crystal  symmetry  system  method  remark  result  observed
trigonal Cu6GaY2  P-3m1, trigonal  -  r²SCAN  -  shear modulus G 29.2 GPa; elastic modulus 80.1 GPa; transverse contraction ratio 0.37; density ρ 7.35 g/cc; bulk modulus (K) 105 GPa; universal anisotropy index A^U 2.4  -
monoclinic CdMgSTe  Pm, monoclinic  applied [001]–[010] shear of +3.6%  HSE  -  calculated minimum vertical band gap 1.886 eV; strain energy per atom 1.457 meV/atom; shear stress σs 0.438 GPa  -
monoclinic GaInSr  C2/m, monoclinic  -  r²SCAN  -  second-order elastic constant C44 33.2 GPa; second-order elastic constant C55 21.9 GPa; second-order elastic constant C66 31.3 GPa; second-order elastic constant C15 0.4 GPa; second-order elastic constant C25 9.7 GPa; second-order elastic constant C35 -8.4 GPa  -
melt-quenched amorphous (HfO2)0.495(TiO2)0.312(Al2O3)0.075(SiO2)0.118  -  -  r2SCAN+rVV10  a learned potential made the glass  density ρ 6.478 g/cc; Young's modulus E 134.099 GPa; average cation coordination number 5.782; mean nearest-neighbour bond distance 1.997 Å; ΔEf -3.441 eV atom⁻¹  -
RbBiGeS4  P21/c  -  revPBE  -  calculated bandgap energy 2.35 eV  RbBiGeS4 (monoclinic): band gap 2.23 eV
triclinic IrNi9Ta2  P-1, triclinic  -  r²SCAN  -  density of states at the Fermi energy 0.81 per eV per atom  -
triclinic C20H24CoN14O4  P-1, triclinic  -  r2SCAN+rVV10  -  formation enthalpy -0.14 eV atom⁻¹  -
tetragonal AlCa3Li2  P4/mmm, tetragonal  -  PET-MAD-S 1.6 (machine-learned potential)  -  volume per atom 29.5 A^3/atom  -
orthorhombic GeMg2O4  Pnma, orthorhombic  vacant Ge site  HSE  further charges may be stable  triple acceptor level (2-/3-) above Ev 3.59 eV; triple acceptor level (2-/3-) below Ec 1.88 eV; transition level (3-/4-) above Ev 4.17 eV; transition level (3-/4-) below Ec 1.30 eV  -
monoclinic CoIrTe2Y7  Cm, monoclinic  -  GGA-PBEsol  -  density of states N(E) averaged over approximately EF ± 0.4 eV 0.861 states/eV per atom; ΔE_mix vs. Imm2 Y7Co2Te2 and Imm2 Y7Ir2Te2 2.134 meV/atom  -
triclinic C16H15NO3S  P-1, triclinic  -  r2SCAN+rVV10  -  magnitude of CQ(S) 10.2 MHz; highest pure quadrupole resonance frequency of sulfur 5.16 MHz  -
hexagonal PbS6Ta3  P63/mcm, hexagonal  -  r²SCAN  -  Pb 6s partial density of states at the Fermi level per eV per Pb atom 0.004; Pb 6p partial density of states at the Fermi level per eV per Pb atom 0.11; Ta 5d partial density of states at the Fermi level per eV per Ta atom 0.66; S 3p partial density of states at the Fermi level per eV per S atom 0.067  -
orthorhombic Ga2Se3  Imm2  -  r2SCAN+SOC  The undoped crystal's own electrons and holes change the coefficient by 10 μV/K or more up to 10¹⁸ per cm³ at 900 K, and the second set's often at heavier doping and lower temperature too. Those values hang on the gap, and on giving electrons and holes the same relaxation time. r2SCAN usually makes a gap too narrow. HSE06 gives these bands a gap of 1.61 eV  Seebeck coefficient α at 600 K without doping -580 uV/K; Seebeck coefficient α at 900 K without doping -394 uV/K  -
orthorhombic AlMo5Ti  Fmm2, orthorhombic  at a pressure of 1.5 GPa  r²SCAN  -  unit cell dimension a 3.172 Å; b-axis length 4.456 Å; unit-cell edge length c 30.66 Å; density ρ 8.501 g/cc; ⟨dNN⟩ 2.692 Å; minimum first-shell coordination distance d_min of Mo 2.658 Å  -
triclinic Bi4MgO8  P1, triclinic  -  r²SCAN  -  bulk modulus B 69 GPa  -
triclinic C8H10BrNO  P-1, triclinic  -  r2SCAN+rVV10  -  conduction-band effective mass at 24° from [11−1] 2.1 m0; conduction-band effective mass at 16° from [1−10] 2.5 m0; conduction-band effective mass at 13° from [101] 5.2 m0  -
hexagonal AuPt2Zn3Zr3  P-62m, hexagonal  -  r²SCAN  -  zirconium electric field gradient (Vzz) 4.42 ×10²¹ V/m²; electric field gradient asymmetry η at the zirconium nucleus 0.48; magnitude of CQ(Zr) 18.8 MHz; highest pure quadrupole resonance frequency of zirconium 5.42 MHz; zinc electric field gradient (Vzz) 2.61 ×10²¹ V/m²; electric field gradient asymmetry η at the zinc nucleus 0.84  -
orthorhombic CoTaZr  Fmmm, orthorhombic  -  EAM (force field)  -  volume per atom 16.9 A^3/atom  -
tetragonal MgRu4Ta3  I4/mmm, tetragonal  -  PBEsol+SOC  -  superconducting energy gap 0.056 meV; London penetration length 69 nm; coherence length 980 nm; renormalized Sommerfeld coefficient γ0(1 + λep) 13 mJ/(K² mol of formula units); spin-summed density of states at the Fermi energy 0.50 per eV per atom; plasma frequency 3.4 eV  -
triclinic C14H32B2MnO18  P-1, triclinic  -  r2SCAN+rVV10  -  manganese electric field gradient (Vzz) 2.40 ×10²¹ V/m²; electric field gradient asymmetry η at the manganese nucleus 0.90; magnitude of CQ(Mn) 19.2 MHz; highest pure quadrupole resonance frequency of manganese 5.16 MHz; boron electric field gradient (Vzz) 3.07 ×10²¹ V/m²; electric field gradient asymmetry η at the boron nucleus 0.48  -
monoclinic HfLi4MnO6  C2, monoclinic  -  r2SCAN+U  -  formation enthalpy -2.61 eV atom⁻¹  -
trigonal Co2GeZn2  P-3m1, trigonal  -  r²SCAN  -  volume per atom 13.3 A^3/atom  -
Mg2Ir5GeB2  P4/mbm  -  r²SCAN  -  minimum Ir–B interatomic distance 2.17 Å; minimum Ir–Ge interatomic distance 2.57 Å; minimum Mg–B interatomic distance 2.66 Å  -
orthorhombic Al3Cu  Pnma, orthorhombic  -  r²SCAN  -  second-order elastic constant C44 43.5 GPa; second-order elastic constant C55 60.3 GPa; second-order elastic constant C66 50.6 GPa  -
tetragonal F7KMn2Rb2  I4/mmm, tetragonal  -  r2SCAN+U  -  second-order elastic constant C11 99.0 GPa; second-order elastic constant C12 29.8 GPa; second-order elastic constant C13 30.0 GPa; second-order elastic constant C33 88.6 GPa; second-order elastic constant C44 15.8 GPa; second-order elastic constant C66 23.4 GPa  -
rhombohedral CoGe4Pt  R-3m, rhombohedral  -  r²SCAN  -  unit cell dimension a 4.064 Å; unit-cell edge length c 20.54 Å; density ρ 9.233 g/cc; ⟨dNN⟩ 2.445 Å; closest atom–atom distance 2.393 Å  -
monoclinic Cu2In2STe3  C2, monoclinic  -  r2SCAN+SOC  The undoped crystal's own electrons and holes change the coefficient by 10 μV/K or more up to 10¹⁸ per cm³ at 600 K and up to 10¹⁹ at 900 K, and the second set's often at heavier doping and lower temperature too. Those values, of which some even have their sign reversed, hang on the gap, and on giving electrons and holes the same relaxation time. r2SCAN usually makes a gap too narrow. HSE06 gives these bands a gap of 0.85 eV  intrinsic conductivity per unit relaxation time (σ/τ) at T = 300 K 0.0016 ×10¹⁸ per Ω m s; intrinsic conductivity per unit relaxation time (σ/τ) at T = 600 K 0.11 ×10¹⁸ per Ω m s; intrinsic conductivity per unit relaxation time (σ/τ) at T = 900 K 0.57 ×10¹⁸ per Ω m s  -
triclinic C13H18Cl2FeN4O  P1, triclinic  -  r2SCAN+rVV10  -  iron electric field gradient (Vzz) 17.5 ×10²¹ V/m²; electric field gradient asymmetry η at the iron nucleus 0.09; oxygen electric field gradient (Vzz) -11.7 ×10²¹ V/m²; electric field gradient asymmetry η at the oxygen nucleus 0.75; magnitude of CQ(O) 7.25 MHz; highest pure quadrupole resonance frequency of oxygen 2.00 MHz  -
trigonal BaBi2O6  P-31m, trigonal  -  Boltzmann equation in r2SCAN+rVV10  -  off-diagonal fraction κOD/κL at 300 K (BTE, r2SCAN) 3.61 %; lattice thermal conductivity anisotropy ratio κ_max/κ_min at 300 K (BTE, r2SCAN) 1.75; 300 K lattice thermal conductivity (LTC) in the lowest-κ direction from r2SCAN Boltzmann transport calculations 2.80 W/m-K; average phonon linewidth-to-frequency ratio at 300 K from the Boltzmann transport equation with r2SCAN 1.58 %; directionally averaged lattice thermal conductivity κL at 300 K from the r2SCAN phonon BTE 4.19 W/m-K  -
cubic InPd2Pr  Fm-3m, cubic  -  r2SCAN+rVV10, from the optical spectrum  -  plasma frequency of the Drude term 5.34 eV  -
Pd3Te4  C2/m  -  r²SCAN  -  lowest principal value of ρe-ph at 300 K from the r2SCAN functional 28.70 uOhm cm  -
orthorhombic H3NiO7STb  P212121, orthorhombic  -  r2SCAN+U and HSE06  -  maximum polar LO phonon wavenumber 3800 1/cm  -